Simulation summary

TaMnRuGe (F4̄3m) | r2SCAN | average Bader charge of Ta: 1.19 e | average Bader charge of Mn: -0.05 e | average Bader charge of Ru: -0.99 e | average Bader charge of Ge: -0.14 e
Ca2Au3Zn4In (P-4m2) | r2SCAN | average Bader charge of Ca: 1.46 e | average Bader charge of Au: -1.18 e | average Bader charge of Zn: 0.13 e | average Bader charge of In: 0.12 e
FrAmCl₆ (R3̄m) | r2SCAN+rVV10 | net spin moment: 0.0 Bohr magnetons per atom
olivine MgCoSiO₄, evaluated at temperature T = 600 K | r2SCAN+U | lattice thermal conductivity κ_L in the a direction: 2.4 W m⁻¹ K⁻¹ | phonon thermal conductivity along b: 4.1 W m⁻¹ K⁻¹ | lattice thermal conductivity κ_l in the c direction: 4.4 W m⁻¹ K⁻¹
LaYb₂N₃ (P3̄m1) | r2SCAN | maximum magnetic moment on an individual atom: 0.83 μB | saturation magnetization: 0.00 T | unsigned degree of spin polarisation at E_F: 0.00 % | lowest energy among non-FM spin configurations, referenced to FM: -6 meV per magnetic atom
Fm-3m Ir(100) on F-43m InP(100) | r2SCAN+rVV10 with HSE06 band edges (remark: this method failed a lab check: a barrier's change between two metals on one substrate) | n-type SBH: 0.85 eV | p-type SBH: 0.53 eV
BaZnO₂ (011̄2)/BaSnO₃ (110) | r2SCAN+rVV10 | work of separation (WoS): 2.27 J m⁻² | shortest interatomic distance across the interface: 1.95 Å | interface dipole potential step ΔV: -0.764 eV
Ba₂(AsO₄)F (P4/nmm) | r2SCAN | formation energy from the elements: -2.7 eV atom⁻¹
NaUO₃ (R3c) | r2SCAN+U | formation energy from the elements: -3.1 eV atom⁻¹; vs measured: NaUO3 (Pnma): formation enthalpy -360 kcal/mol (298 K)
AuInS₂ (R3̄m) | r2SCAN | rms thermal displacement of Au atoms parallel to c at 298 K: 0.087 Å | root-mean-square displacement of gold perpendicular to the c axis at 298 K: 0.160 Å | rms thermal displacement of In atoms parallel to c at 298 K: 0.125 Å | root-mean-square displacement of indium perpendicular to the c axis at 298 K: 0.112 Å | rms thermal displacement of S atoms parallel to c at 298 K: 0.087 Å | root-mean-square displacement of sulfur perpendicular to the c axis at 298 K: 0.117 Å
TlBiO₃ (R3c), temperature: 300 | r2SCAN | c-axis lattice thermal conductivity at room temperature from the Boltzmann transport equation with r2SCAN: 2.68 W m⁻¹ K⁻¹
HfTiN (Cmmm) | r2SCAN | single-crystal elastic constant C44: 159 GPa | single-crystal elastic constant C55: 134 GPa | single-crystal elastic constant C66: 44.3 GPa
Ag₂MnAlSe₄ (I4̄) | r2SCAN+rVV10 | calculated energy gap E_g in the insulating spin channel: 2.37 eV
YScAu₄Al₂ (R3̄m) | r2SCAN | calculated bandgap: 0.0 eV
Co₂CrTi₃(PO₄)₆ (R3) | r2SCAN+U | electric field gradient V_zz at Cr: 0.63 ×10²¹ V/m² | EFG asymmetry (Cr): 0.39 | Cr quadrupolar coupling magnitude: 2.27 MHz | highest-frequency Cr NQR line: 1.17 MHz
K₃OsBr₂F₆ (C2/m), Os-189 Moessbauer spectrometry | r2SCAN | Os isomer shift relative to a ¹⁸⁹Ir source: 0.22 mm/s
Y₂NiIn₈ (P4/mmm), (001) face, NM calculation | r2SCAN | surface energy γ: 0.9 J m⁻²
PbSb2O6-type SrSb₂O₆ | r2SCAN | mean phonon frequency ⟨ω⟩ for Sr atoms: 127 1/cm | mean phonon frequency ⟨ω⟩ for Sb atoms: 240 1/cm | mean phonon frequency ⟨ω⟩ for O atoms: 465 1/cm
NdZnSbO (P4/nmm), mobile holes (h⁺) | r2SCAN + SOC (remark: The undoped crystal's own electrons and holes change the coefficient by 10 μV/K or more up to 10¹⁸ per cm³ at 300 K, up to 10¹⁹ at 600 K and up to 10²⁰ at 900 K, and the second set's often at heavier doping and lower temperature too. Those values, of which some even have their sign reversed, hang on the gap, and on giving electrons and holes the same relaxation time. r2SCAN usually makes a gap too narrow. In the DFT code and without spin-orbit coupling, HSE06 gives these bands a gap of 0.83 eV) | maximum S²σ/τ at room temperature: 12 ×10¹⁰ W/(m K² s) | maximum S²σ/τ at 600 K: 37 ×10¹⁰ W/(m K² s) | maximum S²σ/τ at 900 K: 63 ×10¹⁰ W/(m K² s)
Al₂TeSe₄ (I4/m), (101) face, 9.7 Å thick | HSE06 | E_vac − E_VBM: 6.2 eV
K3Bi(PO4)2 (P21/m) | r2SCAN | energy above the convex hull: 0.0 meV/atom | atomization energy per atom: 4.77 eV atom⁻¹ | D_calc: 4.26 g cm⁻³ | heat of formation with spin-orbit effects included: -2.274 eV atom⁻¹
Ti₅AlC₂ (P6̄m2) | SCAN | DOS within ~0.2 eV of E_F: 0.427 states/eV per atom
V2RhIr (Amm2) | r2SCAN + SOC | orbital moment μ_L of V for spins parallel to the c axis: 0.004 μB | orbital moment of V for a-axis magnetisation: 0.005 μB
wolframite-type NiMoO₄, (001) plane strained biaxially by -2% | HSE06 | cell volume per atom: 10 Å³/atom
Ca₃SiO₅ (P6₃mc) | r2SCAN | absolute ratio of negative- to positive-Grüneisen mode contributions to thermal expansion at room temperature, calculated with r²SCAN: 2 % | orientationally averaged coefficient of linear thermal expansion α_L at room temperature from fully quasiharmonic r²SCAN calculations: 10.5 ×10⁻⁶ K⁻¹ | Eα² at room temperature (Young's modulus E, mean linear CTE α from r2SCAN): 14.3 J/(m³ K²)
K₂In₃GaI₆ (C2/m) | r2SCAN+rVV10 | energy above the convex hull: 75 meV/atom | atomization energy per atom: 2.62 eV atom⁻¹ | D_calc: 4.26 g cm⁻³ | heat of formation with spin-orbit effects included: -0.810 eV atom⁻¹
Ta₂WAu (Cmmm) | r2SCAN | ħω_p (intraband, unscreened): 5.48 eV | minimum Drude plasma frequency over polarization directions: 3.95 eV | ħω of the lowest plasmon: 15.58 eV | plasmonic FOM (−Re ε/Im ε) at 633 nm: 0.09 | solar-weighted absorptance of an optically thick sample: 37 % | luminous transmittance T_lum for a 10 nm thin film: 19 %
Pd2AgAu9 (P4/mmm) | r2SCAN | ħω_p (intraband, unscreened): 7.07 eV | minimum Drude plasma frequency over polarization directions: 6.99 eV | plasmonic FOM (−Re ε/Im ε) at 633 nm: 0.59 | solar-weighted absorptance of an optically thick sample: 30 % | luminous transmittance T_lum for a 10 nm thin film: 33 % | spectral width of the hyperbolic regime: 0.00 eV
Zr₂V₄Ga₃N₃ (C2/c) | r2SCAN | single-crystal elastic constant C44: 115 GPa | single-crystal elastic constant C55: 115 GPa | single-crystal elastic constant C66: 114 GPa | single-crystal elastic constant C15: -2.2 GPa | single-crystal elastic constant C25: -5.1 GPa | single-crystal elastic constant C35: 1.6 GPa
pyrite-type MgTe₂ | r2SCAN+rVV10 | K_0: 44 GPa
AgCuAl₂O₄ (P6̄m2), Cu_Ag, at the defect's most favorable μ limit | r2SCAN with HSE06 band edges | energy of formation for net charge 0 with the electron chemical potential at the VBM: -0.02 eV
KEuIrH₆ (F4̄3m), evaluated at temperature T = 300 K | r2SCAN | constant-volume volumetric heat capacity ρc_v: 1.63 MJ/(m³ K)